{"compound": "orthorhombic Co₂O₃F", "space_group": "#64", "method": "r2SCAN+U", "volume of the unit cell [Å³]": 468.5, "number of atoms in the cell": 48}
{"compound": "rhombohedral ordered AlAs₀.₅Sb₀.₅", "space_group": "#160", "method": "DFT (LDA)", "unit cell volume (hexagonal axes, 12 atoms) [Å³]": 303.8}
{"compound": "zinc blende indium phosphide", "method": "PET-MAD-S 1.6 (machine-learned potential)", "cell volume (Z = 4) [Å³]": 205.7, "volume per atom [Å³]": 25.72}
{"compound": "tetragonal Y₇SnN₇", "space_group": "#123", "method": "DFT-r2SCAN", "cell volume [Å³]": 233.4, "number of atoms in the cell": 15}